First-principles data

Compound, Symmetry, Theory, Cell volume V (12 atoms) [Å³]
ordered Hf₀.₅Zr₀.₅GeSe₄, P2, PBE, 364.0